Calculated properties

- orthorhombic Zn2Au3Mg (#65): DFT (r2SCAN) imaginary part of the interband dielectric function at 3 eV 5.1, imaginary part of the interband dielectric function at 5 eV 3.5
- tetragonal Mo5Ta (#123): DFT (r2SCAN) imaginary part of the interband dielectric function at 0.5 eV 33, imaginary part of the interband dielectric function at 0.75 eV 23, imaginary part of the interband dielectric function at 1 eV 31, imaginary part of the interband dielectric function at 1.25 eV 35, imaginary part of the interband dielectric function at 1.5 eV 34, imaginary part of the interband dielectric function at 2 eV 26
- orthorhombic In3Pt2TiSc2 (#38): DFT (r2SCAN) imaginary part of the interband dielectric function at 0.5 eV 42, imaginary part of the interband dielectric function at 0.75 eV 36, imaginary part of the interband dielectric function at 1 eV 39, imaginary part of the interband dielectric function at 1.25 eV 40, imaginary part of the interband dielectric function at 1.5 eV 32, imaginary part of the interband dielectric function at 2 eV 25
- hexagonal Ti3Zr3GeSi2 (#189): DFT (r2SCAN) imaginary part of the interband dielectric function at 0.5 eV 48, imaginary part of the interband dielectric function at 0.75 eV 26, imaginary part of the interband dielectric function at 1 eV 27, imaginary part of the interband dielectric function at 1.25 eV 36, imaginary part of the interband dielectric function at 1.5 eV 37, imaginary part of the interband dielectric function at 2 eV 16
- orthorhombic MgSi (#63): DFT (r2SCAN) imaginary part of the interband dielectric function at 3 eV 32, imaginary part of the interband dielectric function at 5 eV 6.9
- rhombohedral Cu3PtMg2 (#166): DFT (r2SCAN) imaginary part of the interband dielectric function at 0.5 eV 94, imaginary part of the interband dielectric function at 0.75 eV 92, imaginary part of the interband dielectric function at 1 eV 47, imaginary part of the interband dielectric function at 1.25 eV 37, imaginary part of the interband dielectric function at 1.5 eV 26, imaginary part of the interband dielectric function at 2 eV 11
- tetragonal Zn3Au4Sc (#123): DFT (r2SCAN) imaginary part of the interband dielectric function at 0.5 eV 77, imaginary part of the interband dielectric function at 0.75 eV 46, imaginary part of the interband dielectric function at 1 eV 41, imaginary part of the interband dielectric function at 1.25 eV 23, imaginary part of the interband dielectric function at 1.5 eV 16, imaginary part of the interband dielectric function at 2 eV 13
- tetragonal RhRuTa2 (#139): DFT (r2SCAN) imaginary part of the interband dielectric function at 3 eV 24, imaginary part of the interband dielectric function at 5 eV 13
- cubic SnIrNb6 (#200): DFT (r2SCAN) imaginary part of the interband dielectric function at 3 eV 17, imaginary part of the interband dielectric function at 5 eV 10
- Cu6AlSn (P-6m2): DFT (r2SCAN) imaginary part of the interband dielectric function at 3 eV 12, imaginary part of the interband dielectric function at 5 eV 6.9
- MgCoNi (Imma): DFT (r2SCAN) imaginary part of the interband dielectric function at 3 eV 9.7, imaginary part of the interband dielectric function at 5 eV 7.3
- YPdAl4Ge2 (R-3m): DFT (r2SCAN) imaginary part of the interband dielectric function at 0.5 eV 14, imaginary part of the interband dielectric function at 0.75 eV 25, imaginary part of the interband dielectric function at 1 eV 15, imaginary part of the interband dielectric function at 1.25 eV 14, imaginary part of the interband dielectric function at 1.5 eV 11, imaginary part of the interband dielectric function at 2 eV 23